With r2SCAN+U, we obtain for the O self-interstitial (O_i) in monoclinic BaFe8O24Sr11 in #8 (remark: may include the filling of a band) an E_bind (single O interstitial) of 0.38 eV. Calculations on the O self-interstitial (O_i) in γ-tristrontium tungstate with r2SCAN meta-GGA yield an E_bind (single O interstitial) of 0.18 eV, a lattice volume expansion due to a single oxygen interstitial of 11.1 Å3 and a ΔM_tot of the cell on adding one O atom of 0.00 μ_B.